* full-Heusler Ga2LiRh: rSCAN cell volume V (16 atoms) 216.3 Å³
* Br6PaSc (No. 12): r2SCAN+rVV10 cell volume V (16 atoms) 514.2 Å³